With HSE06+D3(BJ), we obtain for monoclinic AlIn5Ga2Te2Se6 (Pm, no. 6) (remark: doubtful: it includes the strain energy of another functional's geometry) an energy of mixing from In3GaTeSe3 and Al3GaTeSe3 in the R3m structure of -2.508 meV/atom.